With r2SCAN+U and HSE06, we obtain for La2FeCrO6 (P21/c) a highest polar longitudinal optical phonon frequency of 678 cm-1.